Compound & Symmetry & Method & Density of electronic states g(E) within roughly 0.2 eV on either side of the Fermi level [states/eV per atom] & Average band velocity magnitude at E_F [10⁵ m/s] \\
\hline
Au2AgSn & #187 & MS2 & 0.501 & 7.851 \\